formula, symmetry, method, remark, magnetic moment [μB/formula unit]
C15 MgZn2, -, r2SCAN, -, 0.00
NbS4, Ibam, HSEsol, -, 0.00
TmCrO3 (thulium orthochromite), Pnma, r2SCAN+U, 4f moments left out, 0.00
Cs2Bi2V2WO12, C2/c, r2SCAN, -, 0.00
Sc2Zr10Ga4C7Br, P63/mmc, r2SCAN, -, 0.00
Cs3Pd6In2Sn4, P-3m1, r2SCAN+rVV10, -, 0.00
K2BaGe2Te2O12, P-3, HSE06+D3, -, 0.00
YReC, P42/mmc, r2SCAN+rVV10, -, 0.00